Simulation summary

FeMnO2 (space group #115) (temperature: 300) was studied in r2SCAN+U, where its Γ_4ph/Γ_total of heat-carrying phonons (r²SCAN+U, T = 300 K) equals 18 % and its MFP above which phonons contribute half of κL at 300 K from the Boltzmann transport equation with r²SCAN+U equals 25.9 nm.